First-principles data

α-YSF in No. 129, (101) facet, S termination above F by DFT (r2SCAN) => outer atoms move out from slab middle (S) 0.01 Å
cubic Laves phase Mg2La, (111) facet, a half-occupied layer of Mg termination above La by DFT (r2SCAN) => outer atoms move out from slab middle (Mg) -0.22 Å